DFT results

We ran r2SCAN+U on CaCuMg30O32 (P4/mmm) and found that its cell volume V (Z = 1) is 604.8 Å³ and its volume per atom is 9.450 Å³.
We ran r2SCAN+D3(BJ) on Hf2Pt2Se7Te (Pm) and found that its cell volume V is 285.5 Å³ and its number of formula units Z is 1.
When rhombohedral Y2PdZnO6 (yttrium palladium zinc oxide) (#148) is calculated with MACE-MPA-0+D3(BJ) (machine-learned potential), the cell volume V (hexagonal axes) is 354.5 Å³ and the number of formula units Z is 3.
We ran DFT (r2SCAN) on monoclinic TaNiPt intermetallic (#12) and found that its cell volume V is 354.2 Å³ and its number of formula units Z is 8.
We ran hybrid DFT (HSE06) on tetragonal TiZn2Si (titanium zinc silicide) (#123) and found that its cell volume V (Z = 1) is 56.82 Å³.
When orthorhombic RuCo3PdSi10 (ruthenium cobalt palladium silicide) (#44) is calculated with MACE-MPA-0 (machine-learned potential), the cell volume V is 419.6 Å³ and the number of formula units Z is 2.
When orthorhombic Ti2Ru2Rh4B (titanium ruthenium rhodium boride) (#44) is calculated with DFT (r2SCAN), the cell volume V (18 atoms) is 240.3 Å³.
When orthorhombic chromia (#71) is calculated with DFT (r2SCAN) (remark: not the ground state), the cell volume V (10 atoms) is 103.7 Å³.
We ran RPBE on Cu3Bi (Fm-3m) and found that its cell volume V (16 atoms) is 275.4 Å³.
When CdSnAs2 (P-4m2) is calculated with DFT-PBEsol, the cell volume V (4 atoms) is 112.1 Å³.
When tetragonal Sc15Ru20In4Ga intermetallic (#87) is calculated with DFT (r2SCAN), the cell volume V is 1290 Å³ and the number of atoms in the cell is 80.
We ran r2SCAN+U on monoclinic La2NiGaO6 (lanthanum nickel gallium oxide) (#12) and found that its cell volume V (Z = 2) is 233.4 Å³.
We ran DFT (r2SCAN) on monoclinic La8FeSn2 intermetallic (#12) and found that its cell volume V (22 atoms) is 687.7 Å³ and its volume per atom is 31.26 Å³.
We ran DFT (r2SCAN) on orthorhombic YCu3Ga2 intermetallic (#65) and found that its cell volume V (Z = 2) is 185.4 Å³.
We ran optB86b-vdW on orthorhombic Cu2Na4RbCsS4 (#65) and found that its cell volume V (24 atoms) is 655.0 Å³.
We ran r2SCAN+U on Ba2CaCuMn2F14 (C2/c) and found that its cell volume V is 1094 Å³ and its number of atoms in the cell is 80.